DFT (PBEsol) predicts that Fe₃Pd₄ (R3, #146) has a volume of the conventional unit cell (hexagonal axes) of 283.2 Å³ and a number of atoms in the cell of 21.

r2SCAN meta-GGA gives Mg₅CdLa₈Ge₂ (I4/mmm, #139) a volume of the conventional unit cell (32 atoms) of 956.6 Å³.

OFR2 gives PtCu3 (Cmmm) a volume of the conventional unit cell of 99.88 Å³ and a number of atoms in the cell of 8.

rev-vdW-DF2 gives OsP6O12 (R-3) a volume of the conventional unit cell (hexagonal axes, Z = 3) of 794.7 Å³.

GFN1-xTB (tight binding) gives Si7C3Ge4 (Imm2) a volume of the conventional unit cell (28 atoms) of 479.2 Å³.

r²SCAN+rVV10 gives LiNd₃SiSe₄S₃ (P6₃, #173) a volume of the conventional unit cell of 553.2 Å³ and a number of atoms in the cell of 24.

PET-OMat-S (machine-learned potential) gives YAlB (Cmcm, #63) a volume of the conventional unit cell (12 atoms) of 211.4 Å³.

r²SCAN+U predicts that Li2LaCeF8 (I-4) has a volume of the conventional unit cell of 325.4 Å³ and a number of formula units Z of 2.

r2SCAN meta-GGA predicts that ScGaIn₂O₆ (R3, #146) has a volume of the conventional unit cell (hexagonal axes, Z = 3) of 349.6 Å³ and a volume per atom of 11.65 Å³.

DFT (PBE) predicts that defect chalcopyrite CdGa2S4 (I-4) has a volume of the conventional unit cell (14 atoms) of 330.3 Å³.

MS-B86bl gives TaTi2N3 (R32) a volume of the conventional unit cell (hexagonal axes) of 182.9 Å³ and a number of atoms in the cell of 18.

r2SCAN meta-GGA gives indium vanadate (Cmmm, #65) a volume of the conventional unit cell of 134.8 Å³ and a number of atoms in the cell of 12.

HSE06 hybrid DFT gives HfTiNbIn (P4mm, #99) a volume of the conventional unit cell (4 atoms) of 78.87 Å³.

AM05 predicts that ZnPbSSe (R3m) has a volume of the conventional unit cell (hexagonal axes) of 265.8 Å³ and a number of atoms in the cell of 12.

r²SCAN+rVV10 gives C₁₂H₁₂Cl₂GaN (P2₁, #4) a volume of the conventional unit cell of 614.3 Å³ and a number of atoms in the cell of 56.

r2SCAN meta-GGA predicts that HfFeAs (Pnma) has a volume of the conventional unit cell (Z = 4) of 186.1 Å³.